Calculated properties

DFT (r2SCAN) gives La₂CuGa (Pmmn, No. 59) a unit-cell volume of 198.8 Å³, a number of atoms in the cell of 8 and a volume per atom of 24.85 Å³.
DFT (r2SCAN) gives TlCuFe₂Se₂S₂ (I4̄m2, No. 119) a unit cell volume of 346.7 Å³ and a number of formula units Z of 2.